According to r2SCAN+rVV10, Ru2La4Cl (R-3m) has an interlayer slip barrier per unit area of 4.60 meV/Å² and a sliding barrier ΔE_slide (larger value if there are two inequivalent gaps) of 4.60 meV/Å².
At the r2SCAN+rVV10 level, PdNb2Se6 (P21/c) shows an interlayer slip barrier per unit area of 1.25 meV/Å² and a sliding barrier ΔE_slide (larger value if there are two inequivalent gaps) of 1.25 meV/Å².
At the r2SCAN+rVV10 level, tantalum carbosulfide (P321) shows an interlayer slip barrier per unit area of 0.15 meV/Å² and a sliding barrier ΔE_slide (larger value if there are two inequivalent gaps) of 0.22 meV/Å².